Simulation summary

We ran DFT (r2SCAN) on In3Au2IrY3 [P-62m, no. 189] and found that its electric field gradient Vzz at Y is 1.57 ×10²¹ V/m², its asymmetry parameter of the electric field gradient at Y is 0.97, its electric field gradient Vzz at In is 1.35 ×10²¹ V/m², its asymmetry parameter of the electric field gradient at In is 0.77, its abs(CQ) for In is 25.3 MHz and its max. NQR freq. (In) is 4.00 MHz. We ran DFT (r2SCAN) on MgPd2Au6 [P42/mnm] and found that its calculated band gap with SOC is 0.00 eV. When half-Heusler BiMgLi is calculated with DFT (r2SCAN), the crystallographic density Dx is 5.13 g/cm³, the formation energy ΔEcp relative to the most competing phases is -80 meV atom⁻¹ and the cohesive energy per atom is 2.40 eV/atom. We ran optB86b-vdW on Ba2N [P63mc, no. 186] and found that its total magnetic moment per atom is 0.0 μ_B/atom. We ran DFT (r2SCAN) on SrZn2GaSn [I4mm] and found that its electric field gradient Vzz at Sr is 2.12 ×10²¹ V/m², its asymmetry parameter of the electric field gradient at Sr is 0.00, its abs(CQ) for Sr is 15.6 MHz, its max. NQR freq. (Sr) is 2.60 MHz, its electric field gradient Vzz at Zn is -2.96 ×10²¹ V/m² and its asymmetry parameter of the electric field gradient at Zn is 0.47. We ran r²SCAN+rVV10 on AgCs5I4 [I4/mmm, no. 139] and found that its mean Bader basin volume V_Bader of Cs is 43.2 Å3, its mean Bader basin volume V_Bader of Ag is 59.8 Å3 and its mean Bader basin volume V_Bader of I is 64.0 Å3. When V4CNS2 [P-3m1, no. 164] is calculated with DFT (r2SCAN), the resistivity–mean free path product along the worst axis is 92.4 ×10⁻¹⁶ Ω m². We ran DFT (PBEsol) on Hf2S [P-3m1, no. 164] and found that its volume per atom is 19 Å³ per atom. When Dy5S7 [C2/m, no. 12] is calculated with DFT (r2SCAN), the absorption cross section per particle volume (C_abs/V) for a small sphere immersed in water, 400 to 700 nm is 2.6 μm²/μm³ and the absorption cross section per particle volume (C_abs/V) for a small sphere immersed in water, 700 to 1350 nm is 11 μm²/μm³. When ZnPd6Mo [P4/mmm, no. 123] is calculated with GAM, the density of electronic states g(E) within roughly 0.4 eV on either side of the Fermi level is 0.715 states/eV per atom. We ran r²SCAN+rVV10 with HSE06 band edges on CuAl(10-1) deposited on Y2SiO5(11-1) (remark: this method failed a lab check: a barrier's change between two metals on one substrate) and found that its Schottky barrier to the conduction band is 1.49 eV and its Schottky barrier to the valence band is 5.07 eV. We ran r²SCAN+rVV10 on Ga2TlCl8 [C2/m, no. 12] and found that its Ga–Cl nearest-neighbor distance is 2.14 angstrom and its Tl–Cl nearest-neighbor distance is 2.81 angstrom. When ordered CuGa0.5Al0.5Te2 [I-4, no. 82] is calculated with r²SCAN + SOC (remark: The undoped crystal's own electrons and holes change the coefficient by 10 μV/K or more up to 10¹⁸ per cm³ at 900 K, and the second set's often at heavier doping and lower temperature too. Those values hang on the gap, and on giving electrons and holes the same relaxation time. r2SCAN usually makes a gap too narrow. HSE06 gives these bands a gap of 1.39 eV), the undoped thermopower S at 600 K with relaxation time inversely proportional to the DOS is -363 μV/K and the undoped thermopower S at 900 K with relaxation time inversely proportional to the DOS is -204 μV/K. When RuFeY2O7 [Imma, no. 74] is calculated with r²SCAN+U, the rigidity modulus is 97.2 GPa, the Young's modulus is 249 GPa, the Poisson ratio (ν) is 0.28, the crystallographic density Dx is 5.70 g/cm³, the K is 190 GPa and the Ranganathan–Ostoja-Starzewski anisotropy index is 0.03. We ran r²SCAN+U on BaMoB2O6 [P-1, no. 2] and found that its electron DOS mass mde is 5.0 m0, its 300 K effective density of conduction-band states NC is 2.8e+20 per cm³, its energy offset of the next same-spin conduction band is 1.12 eV, its hole eff. mass is 5.9 m0, its hole DOS mass mdh is 11 m0 and its valence band effective density of states Nv at 300 K is 9.2e+20 per cm³. We ran DFT (r2SCAN) on Al6Mn2Zr3Sc [P3m1, no. 156] and found that its rigidity modulus is 89 GPa and its Young's modulus is 208 GPa. We ran DFT (r2SCAN) on monoclinic VLaO4 and found that its frequency of the strongest Raman-active phonon is 882 cm^-1, its area % of the strongest Raman peak is 28, its scattering efficiency of the strongest Raman line is 370 ×10⁻⁹ per cm per sr, its total Raman scattering efficiency is 1300 ×10⁻⁹ per cm per sr and its average electronic dielectric constant is 4.20. We ran DFT (r2SCAN) on the (111) surface of L12 CoNi3 [Pm-3m] and found that its E_surf is 2.1 J/m2. We ran r²SCAN+rVV10 on ZnBa3 [Cmcm, no. 63] and found that its Ba 5d partial density of states at the Fermi level per eV per Ba atom is 0.78 and its Zn 3d partial density of states at the Fermi level per eV per Zn atom is 0.004. When Zn13K [Fm-3c, no. 226] is calculated with DFT (r2SCAN), the R(450 nm) is 69 %, the R(550 nm) is 69 %, the R(633 nm) is 71 % and the R(650 nm) is 72 %. We ran DFT (r2SCAN) on Ga2Ca3Ge2 [C2/m, no. 12] and found that its absorption cross section per particle volume (C_abs/V) for a small sphere immersed in water, 400 to 700 nm is 14 μm²/μm³ and its absorption cross section per particle volume (C_abs/V) for a small sphere immersed in water, 700 to 1350 nm is 6.2 μm²/μm³. We ran DFT (r2SCAN) on a neutral O vacancy in CaLaGaHfO6 [Pc] and found that its change in net magnetic moment per vacancy is 0.00 μB. When BaGeO3(001) with a rhombohedral CuAlO2(01-12) overlayer is calculated with r²SCAN+rVV10, the ideal work of separation (W_sep) is 1.20 J/m2, the shortest distance across the interface is 1.88 angstrom and the interfacial dipole is 2.23 eV. We ran HSE06+D3 on alpha-IrLi2O3 and found that its isotropic shear modulus is 60.9 GPa, its tensile modulus (isotropic) is 157 GPa, its polycrystalline Poisson's ratio ν is 0.289, its C11 is 190 GPa, its C12 is 102 GPa and its C13 is 71.8 GPa. We ran HSE06+D3(BJ) on NaHSe [C2/m, no. 12] and found that its calculated band gap Eg is 3.4 eV. When LiScPtSn [F-43m] (temperature: 300, grain: 50) is calculated with Boltzmann equation in PET-MAD, on a structure that the potential relaxed and DFT didn't, the Tr(κL)/3 at 300 K (BTE, ML interatomic potential) is 3.56 W/m·K, the phonon thermal conductivity in the direction of highest conductivity at 300 K from Boltzmann transport calculations with an ML potential is 3.56 W/m·K, the lattice thermal conductivity along the least conductive direction at 300 K (BTE, machine-learned potential) is 3.56 W/m·K, the anisotropy factor κ_lat(max)/κ_lat(min) at T = 300 K from the BTE with MLIP force constants is 1.00, the isotropic average of κl at 300 K in the absence of isotopic disorder (MLFF-based Boltzmann transport calculation) is 3.59 W/m·K and the mean frequency-normalised phonon linewidth at 300 K from MLIP-based Boltzmann transport is 2.81 %. We ran r²SCAN shifted to the HSE06 gap on OsRbTeO6 [P312, no. 149] and found that its calculated absorption onset energy minus bandgap is 0.08 eV, its absorption threshold for vertical transitions at α = 10 μm⁻¹ is 2.38 eV, its α_dir(589 nm) is 0.00 per μm and its ideal solar cell efficiency η (thickness L = 0.5 μm, direct absorption) is 19.0 %. We ran DFT (r2SCAN) on Ru3TaP2 [Pmc21, no. 26] and found that its mean net atomic charge of Ta from Bader analysis is 1.52 e, its mean net atomic charge of Ru from Bader analysis is -0.16 e and its mean net atomic charge of P from Bader analysis is -0.52 e. When AgYCaSrSe4 [P2/m, no. 10] (+0.8% biaxial strain in the (001) plane) is calculated with DFT (PBEsol) (remark: doubtful), the average ε∞ is 7.272 and the long-wavelength index of refraction (isotropic average) is 2.697. We ran DFT (r2SCAN) on Mn2LaC2 [I4/mmm, no. 139] and found that its La 5d orbital occupancy per atom is 2.1, its La 4f orbital occupancy per atom is 0.2, its mean energy of the filled lanthanum 4f states measured from the Fermi level is -2.01 eV, its Mn 3d orbital occupancy per atom is 5.7, its mean energy of the filled manganese 3d states measured from the Fermi level is -2.70 eV and its C 2p orbital occupancy per atom is 3.3. We ran DFT (r2SCAN) on In9Mg2Ba3 [Immm, no. 71] and found that its ε1 at 633 nm is -6.4 and its imaginary part of the relative permittivity at 633 nm is 28. When Ni3W [Pm-3n, no. 223] is calculated with PET-OMat-S (machine-learned potential), the B0 is 242 GPa.